First-principles data

ZnScRhO4 in Imma, orthorhombic by r²SCAN => linear pressure coefficient of Eg 8.7 meV/GPa, calculated volume deformation potential of the band gap aV -1.55 eV, calculated V(∂Eg^dir/∂V) -1.55 eV, bulk modulus (K) 178 GPa
Co3(AsO4)2 in P21/c, monoclinic by r2SCAN+U => linear pressure coefficient of Eg 3.8 meV/GPa, calculated volume deformation potential of the band gap aV -0.46 eV, calculated V(∂Eg^dir/∂V) -0.31 eV, log-log slope of magnetic moment versus volume 0.04, bulk modulus (K) 123 GPa
Ga7AlAs8 in F-43m by r²SCAN => linear pressure coefficient of Eg 104 meV/GPa, calculated volume deformation potential of the band gap aV -7.56 eV, bulk modulus (K) 72.8 GPa
NaOH in Pbcm, orthorhombic by r²SCAN => linear pressure coefficient of Eg 92.5 meV/GPa, calculated volume deformation potential of the band gap aV -4.01 eV, calculated V(∂Eg^dir/∂V) -4.01 eV, bulk modulus (K) 43.3 GPa
NbSe2Cl2 in P-1, triclinic by r2SCAN+rVV10 => linear pressure coefficient of Eg -68.8 meV/GPa, calculated volume deformation potential of the band gap aV 1.60 eV, calculated V(∂Eg^dir/∂V) 1.75 eV, bulk modulus (K) 23.3 GPa
Ca2CrF6 in P42/mnm, tetragonal by r2SCAN+U => linear pressure coefficient of Eg -4.3 meV/GPa, calculated volume deformation potential of the band gap aV 0.34 eV, calculated V(∂Eg^dir/∂V) 0.34 eV, log-log slope of magnetic moment versus volume 0.01, bulk modulus (K) 79.4 GPa
AuGe12Si16P3 in P1, triclinic by r²SCAN => linear pressure coefficient of Eg 6.6 meV/GPa, calculated volume deformation potential of the band gap aV -0.56 eV, calculated V(∂Eg^dir/∂V) -2.40 eV, bulk modulus (K) 85.3 GPa
C9H10N2S in P-1 by r2SCAN+rVV10 => linear pressure coefficient of Eg -37.5 meV/GPa, calculated volume deformation potential of the band gap aV 0.49 eV, calculated V(∂Eg^dir/∂V) 0.42 eV, bulk modulus (K) 13.1 GPa
TcAlGe in I4mm, tetragonal by r²SCAN => linear pressure coefficient of Eg -0.1 meV/GPa, calculated volume deformation potential of the band gap aV 0.03 eV, calculated V(∂Eg^dir/∂V) -1.32 eV, bulk modulus (K) 189 GPa
C18H14N4 in P-1 by r2SCAN+rVV10 => linear pressure coefficient of Eg -124 meV/GPa, calculated volume deformation potential of the band gap aV 1.47 eV, calculated V(∂Eg^dir/∂V) 1.14 eV, bulk modulus (K) 11.8 GPa
Sr3Ir2O9 in R-3c by r²SCAN => linear pressure coefficient of Eg -13.8 meV/GPa, calculated volume deformation potential of the band gap aV 1.25 eV, calculated V(∂Eg^dir/∂V) 1.42 eV, log-log slope of magnetic moment versus volume 0.27, bulk modulus (K) 90.2 GPa